Within r2SCAN meta-GGA, triclinic Mg<sub>3</sub>Si<sub>2</sub>Y<sub>2</sub> in No. 2 is found to have a volume of the unit cell of 154.5 Å³ and a number of formula units Z of 1.

tetragonal CdSe<sub>2</sub>Zn in No. 115 was studied in DFT (PBEsol), where its volume of the unit cell (4 atoms) equals 100.4 Å³.